DFT results

compound & space group & theory & result \\
\hline
Ag1 Al6 Cu1 Ni4 & C2/m, monoclinic & MS1 & volume of the conventional unit cell 302.7 Å³; number of atoms in the cell 24 \\
Cd5 Hg1 S3 Te3 & P3m1, trigonal & DFT (LDA) & unit cell volume 342.6 Å³; number of formula units Z 1 \\
LuAgS2 & I41/amd & DFT-r2SCAN & volume of the conventional unit cell (16 atoms) 336.8 Å³; volume per atom 21.05 Å³ \\
WReS3Te & P3m1 & r2SCAN+D3(BJ) & cell volume V 115.5 Å³; number of atoms in the cell 6 \\
anatase HfO2 & I41/amd & SevenNet-0+D3(BJ) (machine-learned potential) & volume of the unit cell 168.6 Å³; number of formula units Z 4; volume per atom 14.05 Å³ \\
delafossite AgCoO2 & R-3m & r2SCAN+U & unit cell volume (hexagonal axes, 12 atoms) 130.9 Å³ \\
Cd2 Mg1 S2 Se1 & Imm2, orthorhombic & DFT-HSE06 & volume of the conventional unit cell 308.2 Å³; number of atoms in the cell 12 \\
M-type LuTaO4 & C2/c & DFT-r2SCAN & conventional cell volume (Z = 4) 284.0 Å³ \\